1. ScW<sub>2</sub>N<sub>5</sub> (space group P-3): r2SCAN volume of the conventional unit cell (80 atoms) 1190 Å³, volume per atom 14.87 Å³
2. MgZnCdHgSe<sub>4</sub> (space group I-4): MS-PBEl conventional cell volume 435.5 Å³, number of formula units Z 2
3. Nb2Pt (space group P4/nmm): rev-vdW-DF2 unit cell volume 104.0 Å³, number of formula units Z 2
4. BeZn<sub>5</sub>O<sub>6</sub> (space group P31m): PBEsol unit cell volume 129.3 Å³, number of atoms in the cell 12
5. Al<sub>2</sub>F<sub>3</sub> (space group C2/m): AM05 unit cell volume (Z = 4) 348.7 Å³, volume per atom 17.43 Å³
6. Hf<sub>2</sub>N<sub>2</sub>Po (space group P-3m1): PBEsol cell volume V 83.40 Å³, number of formula units Z 1
7. TaCCl<sub>6</sub>F<sub>2</sub> (space group P1): r²SCAN+rVV10 unit cell volume 461.6 Å³, number of atoms in the cell 20
8. AgGaSSe (space group I2<sub>1</sub>2<sub>1</sub>2<sub>1</sub>): r2SCAN volume of the unit cell 369.3 Å³, number of atoms in the cell 16
9. SrTiV<sub>2</sub>O<sub>8</sub> (space group P-3m1): PET-OMat-S (machine-learned potential) conventional cell volume 183.2 Å³, number of atoms in the cell 12
10. Ba3InAs3 (space group Pnma): r²SCAN+rVV10 conventional cell volume 932.7 Å³, number of formula units Z 4, volume per atom 33.31 Å³
11. NaRh<sub>6</sub>Zn<sub>4</sub>Sn (space group I4/mmm): r2SCAN cell volume 339.8 Å³, number of atoms in the cell 24
12. Gd<sub>3</sub>InN (space group Pm-3m): PET-OMat-S (machine-learned potential) unit cell volume 116.8 Å³, number of formula units Z 1
13. RuGe<sub>2</sub> (space group C2/m): r²SCAN+rVV10 conventional cell volume (12 atoms) 185.0 Å³
14. In3GaP3Sb (space group R3m): PET-OMat-S (machine-learned potential) cell volume (hexagonal axes) 654.5 Å³, number of formula units Z 3
15. Zr<sub>3</sub>PtSe<sub>8</sub> (space group P-3m1): rVV10 unit cell volume 300.6 Å³, number of formula units Z 1
16. KTlGa2Te3 (space group C2/m): r²SCAN+rVV10 volume of the conventional unit cell 947.8 Å³, number of atoms in the cell 28, volume per atom 33.85 Å³
17. ZrGeSiO<sub>6</sub> (space group P2): r2SCAN unit cell volume (Z = 1) 163.8 Å³, volume per atom 18.20 Å³
18. Mg<sub>2</sub>Ag<sub>6</sub>B (space group Fm-3m): r2SCAN unit-cell volume 604.2 Å³, number of formula units Z 4, volume per atom 16.78 Å³
19. La<sub>2</sub>Cu<sub>4</sub>GeSb<sub>3</sub> (space group P-4m2): SevenNet-0 (machine-learned potential) conventional cell volume 210.8 Å³, number of atoms in the cell 10, volume per atom 21.08 Å³
20. BaLa<sub>2</sub>HfO<sub>6</sub> (space group R3): r2SCAN unit cell volume (hexagonal axes) 507.2 Å³, number of formula units Z 3, volume per atom 16.91 Å³
21. KPo<sub>4</sub>Te<sub>3</sub> (space group Pm-3m): r²SCAN+rVV10 cell volume (Z = 1) 281.7 Å³
22. SrInGaO<sub>4</sub> (space group Imma): r²SCANh unit cell volume (28 atoms) 381.9 Å³
23. BaSr<sub>3</sub>Pt<sub>5</sub> (space group P-62m): r2SCAN unit cell volume (9 atoms) 223.4 Å³
24. indium monoantimonide-I: revTPSS unit cell volume 280.5 Å³, number of atoms in the cell 8
25. NdNiGa<sub>2</sub> (space group Cmmm): BEEF-vdW unit-cell volume (16 atoms) 312.5 Å³
26. Ba<sub>3</sub>SeTe<sub>2</sub> (space group Immm): rev-vdW-DF2 conventional cell volume 495.7 Å³, number of atoms in the cell 12, volume per atom 41.31 Å³
27. Pb<sub>5</sub>SeTe<sub>4</sub> (space group R-3m): SevenNet-0 (machine-learned potential) unit cell volume (hexagonal axes) 1030 Å³, number of atoms in the cell 30
28. Cs<sub>3</sub>Ta<sub>2</sub>S<sub>11</sub> (space group P2<sub>1</sub>/c): r²SCAN+rVV10 unit-cell volume 1855 Å³, number of atoms in the cell 64, volume per atom 28.99 Å³
29. Sr<sub>3</sub>PdP<sub>4</sub> (space group Immm): r2SCAN conventional cell volume (Z = 2) 393.4 Å³, volume per atom 24.59 Å³
30. C4H10O3Se3 (space group P1): r²SCAN+D3 volume of the unit cell 245.0 Å³, number of atoms in the cell 20
31. LiMgFeF<sub>6</sub> (space group P312): r²SCAN+U volume of the conventional unit cell (9 atoms) 93.24 Å³
32. Cr3PtN (space group P-4m2): PBEsol cell volume 55.30 Å³, number of formula units Z 1